r2SCAN gives ordered YSi0.75Ge1.25 in #5 an average distance from Si to its 3 nearest neighbors of 2.460 angstrom and an average distance from Ge to its 3 nearest neighbors of 2.494 angstrom.